Computed values

[PBE] LiMgZnGa [F-43m]: volume of the unit cell (16 atoms) = 265.6 Å³
[PBEsol] Fe6BSi2 [#189]: volume of the unit cell (9 atoms) = 93.43 Å³, volume per atom = 10.38 Å³
[PBEsol] Sn2SeTe [#166]: volume of the unit cell (hexagonal axes) = 343.2 Å³, number of atoms in the cell = 12
[PET-OMat-S (machine-learned potential)] Al3CoIr2 [#123]: volume of the unit cell = 78.17 Å³, number of formula units Z = 1